Simulation summary

compound; symmetry; functional; result
CdReO4Br; C2/m; r²SCAN; "average partial charge on cadmium by Bader partitioning 1.33 e; average partial charge on rhenium by Bader partitioning 2.96 e; average partial charge on oxygen by Bader partitioning -0.94 e; average partial charge on bromine by Bader partitioning -0.53 e"
C₄H₂CdN₂O₂; #15; r2SCAN+rVV10; "average partial charge on cadmium by Bader partitioning 1.35 e; average partial charge on carbon by Bader partitioning 0.65 e; average partial charge on oxygen by Bader partitioning -1.27 e; average partial charge on nitrogen by Bader partitioning -0.80 e; average partial charge on hydrogen by Bader partitioning 0.10 e"
Pd₆CuSb₂; #12; r²SCAN; "average partial charge on palladium by Bader partitioning -0.24 e; average partial charge on copper by Bader partitioning 0.26 e; average partial charge on antimony by Bader partitioning 0.59 e"
Sc₄NTe₃; #65; r²SCAN; "average partial charge on scandium by Bader partitioning 1.54 e; average partial charge on nitrogen by Bader partitioning -2.11 e; average partial charge on tellurium by Bader partitioning -1.35 e"